{"formula": "trigonal SrZrPt2Zn2", "sg": "P-3m1, no. 164", "xc": "DFT-r2SCAN", "volume of the conventional unit cell [Å³]": 124.3, "number of atoms in the cell": 6}
{"formula": "simple cubic barium bismuthate", "xc": "r2SCAN+rVV10", "volume of the conventional unit cell [Å³]": 82.55, "number of formula units Z": 1}
{"formula": "cubic NaCaTlSn", "sg": "F-43m, no. 216", "xc": "DFT-PBEsol", "volume of the conventional unit cell (Z = 4) [Å³]": 429.9}
{"formula": "trigonal CaPbWO6", "sg": "P312, no. 149", "xc": "PET-MAD-S 1.6 (machine-learned potential)", "volume of the conventional unit cell (Z = 1) [Å³]": 125.4, "volume per atom [Å³]": 13.93}
{"formula": "orthorhombic TiAuZnSn", "sg": "Pmmm, no. 47", "xc": "PET-OMAD-S (machine-learned potential)", "volume of the conventional unit cell (4 atoms) [Å³]": 68.05}
{"formula": "orthorhombic SrCu3Ag2", "sg": "Imm2, no. 44", "xc": "DFT-r2SCAN", "volume of the conventional unit cell (12 atoms) [Å³]": 218.1, "volume per atom [Å³]": 18.18}
{"formula": "hexagonal tungsten disilicide", "xc": "DFT-PBEsol", "volume of the conventional unit cell (Z = 3) [Å³]": 119.7, "volume per atom [Å³]": 13.30}
{"formula": "AlB2N2P", "sg": "P3m1", "xc": "DFT-r2SCAN", "volume of the conventional unit cell [Å³]": 113.6, "number of formula units Z": 2}
{"formula": "monoclinic antimony(V) oxide (Sb2O5)", "sg": "C2/c, no. 15", "xc": "HSEsol", "volume of the conventional unit cell (28 atoms) [Å³]": 313.9}
{"formula": "monoclinic Sc4B3Bi", "sg": "Cm, no. 8", "xc": "DFT-r2SCAN", "volume of the conventional unit cell [Å³]": 2664, "number of formula units Z": 20}
{"formula": "rhombohedral Mg2Zn3S3Se2", "sg": "R3m, no. 160", "xc": "r2SCAN+rVV10+SOC", "volume of the conventional unit cell (hexagonal axes) [Å³]": 654.4, "number of atoms in the cell": 30}
{"formula": "orthorhombic Au6Ag5Cu", "sg": "Immm, no. 71", "xc": "EAM (force field)", "volume of the conventional unit cell [Å³]": 393.7, "number of formula units Z": 2}
{"formula": "rhombohedral sodium niobium oxide (NaNbO3)", "sg": "R3m, no. 160", "xc": "SevenNet-0 (machine-learned potential)", "volume of the conventional unit cell (hexagonal axes, Z = 3) [Å³]": 196.1, "volume per atom [Å³]": 13.07}
{"formula": "trigonal potassium lanthanum sulfide (KLaS2)", "sg": "P3m1, no. 156", "xc": "DFT-PBE", "volume of the conventional unit cell [Å³]": 237.4, "number of formula units Z": 2, "volume per atom [Å³]": 29.67}
{"formula": "Ni4HgSb", "sg": "C2/m", "xc": "r2SCAN+rVV10", "volume of the conventional unit cell (Z = 2) [Å³]": 161.5}
{"formula": "rhombohedral V2WFe2", "sg": "R-3m, no. 166", "xc": "DFT-r2SCAN", "remark": "doubtful", "volume of the conventional unit cell (hexagonal axes, 15 atoms) [Å³]": 196.5}